Computed values

Compound  Symmetry  System  Method  Remark  Result  experiment
N6Ti4VZr  #146  -  PBEsol+DMFT  -  Sommerfeld parameter γ 13.61 mJ/(mol K²)  -
Ni6Ga4AlIn  I4/mmm  -  PBEsol+DMFT  -  Sommerfeld parameter γ 11.68 mJ/(mol K²)  -
MgPrRh  #62  -  r2SCAN meta-GGA  -  energy above the convex hull 0.0 meV atom⁻¹; electronic DOS g(E_F) 0.48 per eV per atom; band-structure Sommerfeld coefficient γ_band 3.39 mJ/(mol K²); ρ_calc 6.70 g/cm³  -
CoCr8  #139  -1.2% axial strain in the [100] direction  PBEsol+DMFT  -  Sommerfeld parameter γ 49.878 mJ/(mol K²)  -
Sr2Pd3Sn2  C2/m  -  r2SCAN meta-GGA  -  energy above the convex hull 80 meV atom⁻¹; cohesive energy (E_coh) 3.89 eV/atom; electronic DOS g(E_F) 0.30 per eV per atom; band-structure Sommerfeld coefficient γ_band 4.90 mJ/(mol K²); ρ_calc 7.04 g/cm³; ΔE_f with SOC -0.688 eV/atom  -
C5Mo2Si2Ta  #156  -  PBEsol+DMFT  -  Sommerfeld parameter γ 12.70 mJ/(mol K²)  -
Gd2RuSi2  #12  -  r2SCAN meta-GGA  -  energy above the convex hull 0.0 meV atom⁻¹; cohesive energy (E_coh) 5.60 eV/atom; electronic DOS g(E_F) 0.47 per eV per atom; band-structure Sommerfeld coefficient γ_band 5.55 mJ/(mol K²); ρ_calc 7.76 g/cm³  -
Nb3Se2S4  P3m1  -  r2SCAN+rVV10  -  energy above the convex hull 31 meV atom⁻¹; cohesive energy (E_coh) 5.36 eV/atom; electronic DOS g(E_F) 0.39 per eV per atom; band-structure Sommerfeld coefficient γ_band 8.37 mJ/(mol K²); ρ_calc 4.90 g/cm³  -
In2Te5 (diindium pentatelluride)  #87  -  r2SCAN meta-GGA  -  average linear thermal expansion coefficient at room temperature 12.47 ×10⁻⁶ K⁻¹; basal-plane linear expansion coefficient α_⊥ at room temperature 13.28 ×10⁻⁶ K⁻¹; CTE ∥ c at room temperature 10.86 ×10⁻⁶ K⁻¹; average Grüneisen parameter at room temperature 0.533; heat capacity at constant pressure (300 K) 171.71 J/(mol K); third-law entropy at 298.15 K 332.78 J/(mol K)  -
ZrPd5As  P4/mmm  -  PBEsol+DMFT  -  Sommerfeld parameter γ 7.574 mJ/(mol K²)  -
Ag2PdY3  #123  -  PBEsol+DMFT  -  Sommerfeld parameter γ 10.944 mJ/(mol K²)  -
Cl4STl6  #128  -  r2SCAN+rVV10  -  vibrational entropy at 50 K 161 J/(mol K); vibrational entropy at 100 K 308 J/(mol K); vibrational entropy at 200 K 484 J/(mol K); vibrational entropy at 298 K 591 J/(mol K); vibrational entropy at 600 K 780 J/(mol K); vibrational entropy at 1000 K 920 J/(mol K)  Cl4STl6 (phase not stated): standard entropy 599 J/(mol K) (298 K, EMF)
Mn2Te4V  #12  -  r2SCAN meta-GGA  -  energy above the convex hull 49 meV atom⁻¹; cohesive energy (E_coh) 3.42 eV/atom; electronic DOS g(E_F) 0.38 per eV per atom; band-structure Sommerfeld coefficient γ_band 6.30 mJ/(mol K²); ρ_calc 6.25 g/cm³; ΔE_f with SOC -0.525 eV/atom  -
B2S3 (diboron trisulfide)  #1  -  r2SCAN, harmonic  -  upper-to-lower edge frequency ratio of the lowest phonon band gap (r2SCAN, 1 if no gap) 1.03; E_ZPE (r2SCAN) 79.2 meV atom⁻¹; vibrational entropy S_vib at 298 K (r2SCAN) 119.0 J/(mol K)  B2S3 (phase not stated): standard entropy 22 cal/(mol K) (298 K)
Ta2PtTe7  C2/m  -  r2SCAN+rVV10  -  energy above the convex hull 8 meV atom⁻¹; cohesive energy (E_coh) 4.43 eV/atom; electronic DOS g(E_F) 0.15 per eV per atom; band-structure Sommerfeld coefficient γ_band 3.6 mJ/(mol K²); ρ_calc 8.69 g/cm³; ΔE_f with SOC -0.381 eV/atom  -
NiO5SrY2  #62  -  PET-OMat, harmonic, on a structure that the potential relaxed and DFT didn't  -  ω_upper/ω_lower of the lowest phonon gap (MLIP, 1 if none) 1.01; zero-point energy from a machine-learned potential 52.5 meV atom⁻¹; S_vib (298 K, MLIP) 211.5 J/(mol K)  -
Al0.73La0.27O0.644N0.571 glass  -  -  r2SCAN+rVV10  a learned potential made the glass  phonon entropy at room temperature 2.00 k_B per atom; zero-point energy 80.7 meV atom⁻¹  -
amorphous Zr46Zn30Hf14Ta10 oxide  -  -  r2SCAN+rVV10  a learned potential made the glass  phonon entropy at room temperature 2.47 k_B per atom; zero-point energy 65.7 meV atom⁻¹  -
BIrPt  #43  -  r2SCAN meta-GGA  -  energy above the convex hull 40 meV atom⁻¹; cohesive energy (E_coh) 6.58 eV/atom; electronic DOS g(E_F) 0.41 per eV per atom; band-structure Sommerfeld coefficient γ_band 2.94 mJ/(mol K²); ρ_calc 17.63 g/cm³; ΔE_f with SOC -0.217 eV/atom  -
Ag2B2Pt5Zn  #127  -  r2SCAN meta-GGA  -  energy above the convex hull 52 meV atom⁻¹; cohesive energy (E_coh) 5.05 eV/atom; electronic DOS g(E_F) 0.27 per eV per atom; band-structure Sommerfeld coefficient γ_band 6.4 mJ/(mol K²); ρ_calc 15.37 g/cm³; ΔE_f with SOC -0.223 eV/atom  -
Ag3In with 7 of 15 Ag atoms replaced by Pt and 1 of 5 In atoms by Sn  -  -  r2SCAN meta-GGA  it fails the test of stability  volume change on formation from the elements -9.26 %; formation energy -0.2611 eV/atom; formation energy relative to competing phases 0.0971 eV/atom  -
CdCN2 (cadmium cyanamide)  #12  -  PET-OMAD-S (machine-learned potential)  -  average linear thermal expansion coefficient at room temperature 9.564 ×10⁻⁶ K⁻¹; average Grüneisen parameter at room temperature 1.093; heat capacity at constant pressure (300 K) 71.32 J/(mol K); third-law entropy at 298.15 K 86.80 J/(mol K)  -
Co2Ta2Ti3  #12  -  r2SCAN meta-GGA  -  energy above the convex hull 100 meV atom⁻¹; cohesive energy (E_coh) 5.77 eV/atom; electronic DOS g(E_F) 0.59 per eV per atom; band-structure Sommerfeld coefficient γ_band 9.80 mJ/(mol K²); ρ_calc 9.65 g/cm³; ΔE_f with SOC -0.140 eV/atom  -
GaPd2Y  #62  -  r2SCAN meta-GGA  -  energy above the convex hull 0.0 meV atom⁻¹; cohesive energy (E_coh) 4.71 eV/atom; electronic DOS g(E_F) 0.57 per eV per atom; band-structure Sommerfeld coefficient γ_band 5.36 mJ/(mol K²); ρ_calc 8.47 g/cm³  -
AlCu  #221  -  r2SCAN meta-GGA  -  energy above the convex hull 69 meV atom⁻¹; cohesive energy (E_coh) 3.91 eV/atom; electronic DOS g(E_F) 0.26 per eV per atom; band-structure Sommerfeld coefficient γ_band 1.24 mJ/(mol K²); ρ_calc 5.82 g/cm³  AlCu (body-centered orthorhombic): density 5.13 g/cm³
CaCoSn2  #129  at 6 gigapascals  PBEsol+DMFT  -  Sommerfeld parameter γ 8.380 mJ/(mol K²)  -
Al2NiSi  #62  -  r2SCAN meta-GGA  -  energy above the convex hull 113 meV atom⁻¹; cohesive energy (E_coh) 4.42 eV/atom; electronic DOS g(E_F) 0.23 per eV per atom; band-structure Sommerfeld coefficient γ_band 2.16 mJ/(mol K²); ρ_calc 4.21 g/cm³  -
MgMoRu2  #123  -  r2SCAN meta-GGA  -  energy above the convex hull 32 meV atom⁻¹; cohesive energy (E_coh) 5.05 eV/atom; electronic DOS g(E_F) 0.50 per eV per atom; band-structure Sommerfeld coefficient γ_band 4.72 mJ/(mol K²); ρ_calc 9.04 g/cm³  -
AuHf  #129  -  GGA-PBEsol  -  lowest Γ-point phonon frequency excluding acoustic modes (imaginary reported as negative) 97.73 cm^-1; average linear thermal expansion coefficient at room temperature 8.912 ×10⁻⁶ K⁻¹; average Grüneisen parameter at room temperature 1.944; heat capacity at constant pressure (300 K) 50.06 J/(mol K); third-law entropy at 298.15 K 84.94 J/(mol K)  -
Ce6Mg23Si  Fm-3m  -  r2SCAN meta-GGA  -  energy above the convex hull 0.0 meV atom⁻¹; cohesive energy (E_coh) 2.39 eV/atom; electronic DOS g(E_F) 0.66 per eV per atom; band-structure Sommerfeld coefficient γ_band 46.2 mJ/(mol K²); ρ_calc 3.06 g/cm³  -
YTiIr2  P4/mmm  -  PBEsol+DMFT  -  Sommerfeld parameter γ 10.032 mJ/(mol K²)  -
Al5N3O3  #25  -  r2SCAN meta-GGA  -  heat capacity C_v at 50 K 8 J/(mol K); heat capacity C_v at 100 K 40 J/(mol K); heat capacity C_v at 200 K 113 J/(mol K); heat capacity C_v at 298 K 168 J/(mol K); heat capacity C_v at 600 K 238 J/(mol K); heat capacity C_v at 1000 K 261 J/(mol K)  -